formula & space group & method & result \\
\hline
Al2TaTi & P4/mmm, tetragonal & MACE-MPA-0 (machine-learned potential) & volume of the conventional unit cell 65.79 Å³; number of atoms in the cell 4 \\
Rh7Mg4P6 & Im-3m, cubic & PBE & volume of the conventional unit cell (Z = 2) 492.7 Å³ \\
rock-salt LaSe & Fm-3m, cubic & r2SCAN0 & volume of the conventional unit cell 225.4 Å³; number of formula units Z 4 \\
Sc3In5N8 & P-4, tetragonal & SevenNet-l3i5 (machine-learned potential) & cell volume (16 atoms) 248.0 Å³; volume per atom 15.50 Å³ \\
Pt3Zn2Al & Cmmm & PBEsol & volume of the conventional unit cell (12 atoms) 169.4 Å³; volume per atom 14.12 Å³ \\
CdFrCl3 & P6_3/mmc, hexagonal & PET-MAD-S 1.6 (machine-learned potential) & conventional cell volume (10 atoms) 303.8 Å³ \\
ZrTi3N4O2 & Amm2 & LDA & unit cell volume 289.7 Å³; number of atoms in the cell 20; volume per atom 14.48 Å³ \\
In6SbAs4P & Cm, monoclinic & r2SCAN & volume of the conventional unit cell (24 atoms) 696.8 Å³ \\
bcc Fe & Im-3m & PBE & cell volume (2 atoms) 22.86 Å³ \\
Ba2CaAl2P4 & C2/m & r2SCAN+rVV10 & unit cell volume 446.2 Å³; number of formula units Z 2 \\
Al2ZnMgIr4 & I4/mmm, tetragonal & PBEsol & unit cell volume 217.6 Å³; number of atoms in the cell 16; volume per atom 13.60 Å³ \\
Al3MoTi4 & I4/mmm, tetragonal & PBEsol & unit-cell volume (16 atoms) 250.3 Å³ \\
FeCo2Ni & Pmm2 & PBE & unit cell volume (4 atoms) 44.47 Å³ \\
Bi2Hg3Sb2 & R-3m, rhombohedral & r2SCAN+D4 & cell volume V (hexagonal axes) 632.5 Å³; number of formula units Z 3 \\
KYTe2 & P-3m1 & SG4 & unit cell volume (4 atoms) 139.0 Å³; volume per atom 34.76 Å³ \\
In3Zr & I4/mmm, tetragonal & LDA & volume of the conventional unit cell (8 atoms) 167.6 Å³ \\